Calculated properties

## BaSrCu3AmO7 (Pmm2)
r2SCAN results
remark: One compound that might be among its lowest competing phases, Ba8Sr2Cu15Am5O35 (structure by analogy, space group Pmm2, with 65 atoms in its primitive cell), went uncalculated, so the energy above the hull may be too low
energy above hull: 45 meV/atom

## trigonal Pb3Mg5S8 (P3m1, #156)
PBEsol results
formation energy: -0.98 eV/atom

## monoclinic AlB3SbAs3 (Pm, #6)
r2SCAN results
lowest optical phonon at the zone centre (negative if imaginary): 86.47 cm⁻¹

## Ba5Ca (Amm2), neutral Ca-on-Ba antisite (site 1 of 5), 36-atom cell
HSE06 results
density of states within about 0.4 eV of the Fermi level: 1.359 states/eV per atom

## K2SiF6(110) covered by Si(110)
r2SCAN+rVV10 with HSE06 band edges results
valence offset (film less substrate): 6.44 eV
conduction offset (film less substrate): -2.65 eV

## tetragonal Mn6FeZnN2 (P4/mmm, #123)
r2SCAN results
field gradient Vzz (N): -0.20 ×10²¹ V/m²
field gradient's asymmetry (N): 0.00
quadrupole coupling size (N): 0.099 MHz
highest NQR line (N): 0.074 MHz

## cubic Pa7Tl (Fm-3m, #225)
r2SCAN results
states at the Fermi level per eV per atom of its element (Pa 6d): 0.51
states at the Fermi level per eV per atom of its element (Pa 5f): 1.21
states at the Fermi level per eV per atom of its element (Tl 6s): 0.012
states at the Fermi level per eV per atom of its element (Tl 6p): 0.37

## V3B2(110)/RbNdS2(10-14) interface
r2SCAN+rVV10 results
remark: this method failed a lab check: work of separation
work of separation: 1.61 J/m²

## BaAgAu2Zn2 (P-3m1)
r2SCAN results
shear modulus: 24.9 GPa
Young's modulus: 66.4 GPa
Poisson ratio: 0.33
density: 9.65 g/cm³
hydrostatic bulk modulus: 64.6 GPa
universal anisotropy index: 0.17

## hexagonal Hf3Zr3CuSb2 (P-62m, #189)
r2SCAN results
reflectance (450 nm): 45 %
reflectance (550 nm): 51 %
reflectance (633 nm): 48 %
reflectance (650 nm): 49 %

## Ba2SmCu3O7 (Pmmm)
r2SCAN results
states at the Fermi level: 0.21 per eV per atom

## orthorhombic SrAlON (Pca21, #29)
r2SCAN results
electron effective mass: 0.38 m_e